Calculated properties

Compound  Functional  Remark  Result
Fm-3m Pd (111)/P6_3/mmc Al5C3N (0001) interface  r²SCAN+rVV10 with HSE06 band edges  this method failed a lab check: a barrier's change between two metals on one substrate  n-type Schottky barrier height 1.16 eV; p-type Schottky barrier height 1.14 eV
LaB6 on AlAs(110)  r²SCAN with HSE06 band edges  this method failed its lab check  n-type Schottky barrier height 1.06 eV; p-type Schottky barrier height 0.93 eV
Pd (111)/cubic perovskite-structured KMgF3 (110)  r²SCAN+rVV10 with HSE06 band edges  -  n-type Schottky barrier height 4.12 eV
TiSi2/Ga2AsP (110) Schottky junction  r²SCAN with HSE06 band edges  this method failed a lab check: a barrier's change between two contacts on one III–V crystal; this method failed a lab check: a barrier's change between two nitrides or other such compounds on Si or Ge  n-type Schottky barrier height 1.01 eV; p-type Schottky barrier height 0.80 eV